BeTe [F-43m]
functional: HSE06
magnetic moment: 0.00 μB/formula unit

HgRb2Se2 [C2/m]
functional: r²SCAN+rVV10
total spin moment per formula unit: 0.00 μB